First-principles data

| Compound | Symmetry | Case | Method | Result |
|---|---|---|---|---|
| CoRu7 | P-6m2 | - | r2SCAN with spin–orbit coupling | MAE/V 0.085 MJ/m³; magneto-crystalline anisotropy energy E_MCA 0.056 meV per magnetic atom |
| Zn2HfO4 | C2/m | temperature: 300, mass of: Zn, mass: 24.3 | Boltzmann equation in r2SCAN, with Zn's mass set to 24.3 | r2SCAN Boltzmann-transport lattice thermal conductivity κ_lat at 300 K, averaged over x, y and z, with the mass of one element artificially changed 15.17 W m⁻¹ K⁻¹; maximum directional κL at 300 K from the r2SCAN phonon Boltzmann transport equation with one element's mass modified 23.00 W m⁻¹ K⁻¹; lattice thermal conductivity along the least conductive direction at 300 K (BTE, r2SCAN, one element's atomic mass modified) 8.84 W m⁻¹ K⁻¹; ratio of κph along the most conductive direction to that along the least conductive at 300 K with one element assigned a different mass (Boltzmann transport, r²SCAN meta-GGA) 2.60; isotopically pure average lattice thermal conductivity at 300 K (r2SCAN, BTE, one element's mass changed) 15.30 W m⁻¹ K⁻¹; average frequency-normalised phonon broadening at 300 K from Boltzmann transport in r2SCAN with a modified mass for one element 1.99 % |
| Sr3V2O8 | R-3m | holes | r2SCAN with spin–orbit coupling | thermopower at 600 K for a doping level of 1e+18 cm⁻³ 827 μV/K; thermopower at 600 K for a doping level of 1e+19 cm⁻³ 628 μV/K; thermopower at 600 K for a doping level of 1e+20 cm⁻³ 430 μV/K; thermopower at 600 K for a doping level of 1e+21 cm⁻³ 231 μV/K |
| MgHgS2 | I-42d | - | r2SCAN+rVV10 | formation energy from the elements -0.92 eV/atom |
| Ba2Au3InSn4 | P-4m2 | - | r2SCAN | density of states at the Fermi level with spin-orbit coupling 0.32 per eV per atom |
| film of trigonal Sb2Te(0001) on rhombohedral GeTe(11-20) | - | - | r2SCAN+rVV10 | shortest distance across the interface 3.21 Å; interface dipole barrier -0.17 eV |
| Ta2FeNiSn2 | I-42d | - | r2SCAN | mean atoms-in-molecules (AIM) basin volume for Ta 16.2 Å³; mean atoms-in-molecules (AIM) basin volume for Fe 15.2 Å³; mean atoms-in-molecules (AIM) basin volume for Ni 15.7 Å³; mean atoms-in-molecules (AIM) basin volume for Sn 20.8 Å³ |
| Ca5(HAsO4)2(AsO4)2·4H2O | C2/c | - | r2SCAN | m*_DOS (electrons) 0.51 m_0; NC (300 K) 9.1e+18 cm^-3; energy separation to the next conduction band 1.20 eV; valence-band hole effective mass 19 m_0; density of states effective mass of holes 16 m_0; effective density of states at the valence band edge at 300 K 1.6e+21 cm^-3 |